Simulation summary

ZnInAl [Pm] by r²SCAN -> cell volume V 121.1 Å³, number of atoms in the cell 6
β-Na₂S₂ [P6₃/mmc] by r²SCAN+D4 -> cell volume V 173.4 Å³, number of formula units Z 2
PtVSi [P6₃/mmc] by GGA-PBEsol -> cell volume V (6 atoms) 81.45 Å³, volume per atom 13.58 Å³
LiCu2Ge [Fm-3m] by GGA-PBEsol -> cell volume V 195.6 Å³, number of atoms in the cell 16
HfZrCSb [P6̄m2] by r²SCAN -> cell volume V (8 atoms) 141.5 Å³
CaAu2GaGe [P4/nmm] by r²SCAN -> cell volume V 202.6 Å³, number of formula units Z 2, volume per atom 20.26 Å³
In5GaAlAs7 [R3m] by r²SCAN -> cell volume V (hexagonal axes) 911.8 Å³, number of formula units Z 3
Nb2Co2AlSb [I-42d] by GGA-PBE -> cell volume V (Z = 4) 402.5 Å³